DFT results

## KLuS2 in P-3m1
GGA-PBEsol results
ω_max(Γ) of the simulation cell: 280.8 1/cm

## Mg2TeS in Cm, no. 8
LDA results
ω_max(Γ) of the simulation cell: 333.9 1/cm
alloy formation enthalpy from the P63mc parent compounds MgTe and MgS: 45.73 meV/atom

## In2Al2P3As in Cmm2, no. 35
HSE results
ω_max(Γ) of the simulation cell: 409.7 1/cm

## Ag2InGaGeO6 in C2, no. 5
HSE results
ω_max(Γ) of the simulation cell: 661.4 1/cm
alloy formation enthalpy from the C2/m parent compounds Ag2In2GeO6 and Ag2Ga2GeO6: 14.52 meV/atom

## K2AuCl4 in P4/mmm
HSEsol results
ω_max(Γ) of the simulation cell: 285.9 1/cm

## CsYMnCl6 in P-31m, no. 162
PET-OMat-S (machine-learned potential) results
ω_max(Γ) of the simulation cell: 292.3 1/cm
relative energy vs. P312 ordering: 72.93 meV/atom

## SiGeS3Se in P1
r2SCAN+D3(BJ) results
ω_max(Γ) of the simulation cell: 557.2 1/cm
alloy formation enthalpy from the Cm parent compounds Si2S3Se and Ge2S3Se: 5.843 meV/atom

## BiS2 in P21
PET-OMat-S+D3(BJ) (machine-learned potential) results
ω_max(Γ) of the simulation cell: 467.9 1/cm

## Ag2CdGeS2Se2 in C2, no. 5
HSE results
ω_max(Γ) of the simulation cell: 368.5 1/cm

## ScCuCo2C in P4/mmm, no. 123
SevenNet-l3i5 (machine-learned potential) results
ω_max(Γ) of the simulation cell: 604.5 1/cm

## CaPb4Se2S3 in C2/m
r²SCAN results
ω_max(Γ) of the simulation cell: 206.7 1/cm
alloy formation enthalpy from the I4/m parent compounds CaPb4S5 and CaPb4Se5: 7.580 meV/atom

## MnPtF6 in R-3, +2% uniaxial strain along [11-20]
PET-OMat-S (machine-learned potential) results
ω_max(Γ) of the simulation cell: 605.9 1/cm
strain energy: 0.437 meV/atom
σ (uniaxial, tension positive): 0.504 GPa

## VFeO3 in R3c
GGA-PBEsol results
remark: doubtful: the result may have an error that comes from the set-up or the analysis
ω_max(Γ) of the simulation cell: 563.0 1/cm

## Sn2GeSe3 in C2/m, C2/m order
PET-MAD-S 1.6 (machine-learned potential) results
ω_max(Γ) of the simulation cell: 155.9 1/cm
relative energy vs. Immm ordering: -4.232 meV/atom

## CdZnTe2 in Pmc21
HSE results
ω_max(Γ) of the simulation cell: 175.1 1/cm

## Zr3SnO8 in Cm, no. 8
HSE results
ω_max(Γ) of the simulation cell: 849.5 1/cm
alloy formation enthalpy from the C2/m parent compounds SnO2 and ZrO2: -2.019 meV/atom

## PbSn3Te2Se2 in Cmmm, no. 65
SG4 results
ω_max(Γ) of the simulation cell: 137.3 1/cm

## SrCaBi2B2S8 in Cm, no. 8
r²SCAN results
ω_max(Γ) of the simulation cell: 884.1 1/cm

## K2OsO2BrCl3 in Fmm2, no. 42
LDA results
ω_max(Γ) of the simulation cell: 939.3 1/cm

## AlInGa2As3Sb in Amm2, no. 38
LDA results
ω_max(Γ) of the simulation cell: 329.8 1/cm

## Cu2In2S3O in Cm, no. 8
HSE results
ω_max(Γ) of the simulation cell: 513.2 1/cm
alloy formation enthalpy from the R-3m parent compounds CuInO2 and CuInS2: 88.20 meV/atom

## CrNi4 in I4/m, no. 87
SevenNet-l3i5 (machine-learned potential) results
ω_max(Γ) of the simulation cell: 305.9 1/cm

## SrPbGeSe4 in Ama2, no. 40
PET-OMAD-S (machine-learned potential) results
ω_max(Γ) of the simulation cell: 267.8 1/cm
alloy formation enthalpy from the Ama2 parent compounds Sr2GeSe4 and Pb2GeSe4: -11.46 meV/atom

## In2AlGaS2Se2 in Pm
HSE06+D3 results
ω_max(Γ) of the simulation cell: 396.1 1/cm
alloy formation enthalpy from the Pm parent compounds InGaSSe and InAlSSe: 4.260 meV/atom

## InGa2AlSb4 in Amm2, no. 38
HSE results
ω_max(Γ) of the simulation cell: 316.8 1/cm
alloy formation enthalpy from the Amm2 parent compounds In3AlSb4 and Ga3AlSb4: 12.18 meV/atom

## vacancy-ordered double perovskite Cs2HfCl6
GGA-PBEsol results
ω_max(Γ) of the simulation cell: 322.6 1/cm

## SnGe2Si6C in Cm, no. 8
GFN1-xTB (tight binding) results
ω_max(Γ) of the simulation cell: 539.8 1/cm